Calculated properties

Within HSE, MoSi<sub>7</sub>C<sub>8</sub> [P3m1] (remark: doubtful: it includes the strain energy of another functional's geometry) is found to have a ΔH<sub>f</sub> of -0.15 eV atom⁻¹. Within r²SCAN, Mg<sub>3</sub>Y<sub>4</sub>Ag [P4/mmm] is found to have a ΔH<sub>f</sub> of -0.18 eV atom⁻¹.